Compound	Space group	Theory	Mean distance from the Cu site to its 12 nearest neighbours [Å]
Ti3Cu7	C2/m, no. 12	PBEsol	2.682